Co2Si2Zr in I4/mmm, #139, uniaxial strain ε = -2% along [100] by PBEsol+DMFT -> electronic heat capacity coefficient γ 6.555 mJ/(mol K²)
CaAl3 in R-3m by r2SCAN -> energy above hull 8 meV/atom, cohesive energy 3.48 eV/atom, states at Fermi level 0.41 per eV per atom, unenhanced Sommerfeld coefficient 3.92 mJ/(mol K²), density 2.47 g/cm³
Ni5PdS8 in F-43m, #216 by r2SCAN -> energy above hull 32 meV/atom, cohesive energy 4.09 eV/atom, states at Fermi level 0.41 per eV per atom, unenhanced Sommerfeld coefficient 13.6 mJ/(mol K²), density 5.03 g/cm³
Ce2P2PdPt in P-6m2, #187 by r2SCAN -> energy above hull 1 meV/atom, cohesive energy 5.53 eV/atom, states at Fermi level 0.50 per eV per atom, unenhanced Sommerfeld coefficient 7.08 mJ/(mol K²), density 8.71 g/cm³, formation energy with spin-orbit coupling -1.433 eV/atom